Simulation summary

Y8GeSe3S4 (R-3m); DFT-r2SCAN; unscreened plasma energy of free electrons: 3.79 eV; least unscreened plasma energy over polarisations: 3.48 eV; lowest plasmon: 17.27 eV; plasmonic quality −ε1/ε2 at 633 nm: 0.37; sunlight absorbed by an opaque piece: 45 %; daylight through a 10 nm film: 64 %
La4PdPTe2 (P2/m); r²SCAN+rVV10; unscreened plasma energy of free electrons: 2.00 eV; least unscreened plasma energy over polarisations: 1.44 eV; lowest plasmon: 11.16 eV; sunlight absorbed by an opaque piece: 63 %; daylight through a 10 nm film: 48 %; width of hyperbolic range: 0.00 eV
SrPtCuIn5 (Imm2); DFT-r2SCAN; unscreened plasma energy of free electrons: 4.62 eV; least unscreened plasma energy over polarisations: 4.32 eV; lowest plasmon: 11.76 eV; plasmonic quality −ε1/ε2 at 633 nm: 0.54; sunlight absorbed by an opaque piece: 33 %; daylight through a 10 nm film: 20 %
HfIrPtCu (Pmmm); DFT-r2SCAN; unscreened plasma energy of free electrons: 3.28 eV; least unscreened plasma energy over polarisations: 3.07 eV; lowest plasmon: 14.25 eV; sunlight absorbed by an opaque piece: 44 %; daylight through a 10 nm film: 12 %; width of hyperbolic range: 0.00 eV